Simulation summary

With r2SCAN+D4, we obtain for monoclinic CdC₄N₂H₁₄Br₄ (space group P2₁/c) a conventional cell volume (Z = 2) of 595.5 Å³.
Calculations on orthorhombic LiNi₃ (space group Pmm2) with GGA-PBEsol yield a cell volume of 41.71 Å³, a number of atoms in the cell of 4 and a volume per atom of 10.43 Å³.